rev-vdW-DF2 gives Sn3Ge5Se8 (space group Cm) (Cm order with 25% unlike pairs) an energy of formation of -0.32 eV per atom.